Calculated properties

1. La3O4I (P4/mmm, no. 123): DFT (r2SCAN) crystal density 5.99 g/cm3, atomisation energy per atom 6.51 eV per atom
2. PdRuSc4 (P4/mmm, no. 123): DFT (r2SCAN) crystal density 5.43 g/cm3
3. MoMgY2O6 (Pmmn, no. 59): DFT (r2SCAN) crystal density 5.00 g/cm3, E_hull (compound itself excluded from the hull) 154 meV atom⁻¹, atomisation energy per atom 6.32 eV per atom, density of states at the Fermi energy 0.15 per eV per atom
4. Mg2ScS3 (P-3m1): r²SCAN+rVV10 crystal density 3.00 g/cm3, E_hull (compound itself excluded from the hull) 62 meV atom⁻¹, atomisation energy per atom 4.64 eV per atom, density of states at the Fermi energy 0.25 per eV per atom
5. MnCo3Ge2 (P-3m1): DFT (r2SCAN) crystal density 8.89 g/cm3, E_hull (compound itself excluded from the hull) 52 meV atom⁻¹, atomisation energy per atom 4.36 eV per atom, density of states at the Fermi energy 0.30 per eV per atom
6. Nd3Li3Sb4 (I-43d, no. 220): r²SCAN+rVV10 crystal density 6.50 g/cm3, E_hull (compound itself excluded from the hull) 220 meV atom⁻¹
7. Gd3GaO6 (R-3): DFT (r2SCAN) crystal density 7.55 g/cm3, E_hull (compound itself excluded from the hull) 64 meV atom⁻¹, atomisation energy per atom 6.46 eV per atom
8. SrPdO5As (C2/c, no. 15): DFT (r2SCAN) crystal density 5.13 g/cm3